{"compound": "Cs₂O₈Se₂Sr", "space_group": "R3̄m, No. 166", "method": "r2SCAN meta-GGA", "volume of the unit cell (hexagonal axes) [Å³]": 698.3, "number of atoms in the cell": 39}